Computed values

ordered Mg$_{0.5}$Zn$_{0.5}$Pd (No. 139) | DFT-r2SCAN | density: 8.56 g/cm³ | energy above competing phases: -11 meV/atom | cohesive energy: 3.51 eV/atom | states at Fermi level: 0.21 per eV per atom
thallium iodide TlI$_7$ (No. 10) | r2SCAN+rVV10 | density: 5.02 g/cm³ | cohesive energy: 1.66 eV/atom
plutonium magnesium boride Pu$_2$MgB$_2$ (No. 164) | DFT-PBE | density: 10.80 g/cm³ | energy above competing phases: 13 meV/atom | cohesive energy: 4.39 eV/atom | states at Fermi level: 1.62 per eV per atom
LaMnAsO$_6$ (No. 149) | DFT-r2SCAN | density: 5.50 g/cm³ | energy above competing phases: 31 meV/atom | cohesive energy: 5.39 eV/atom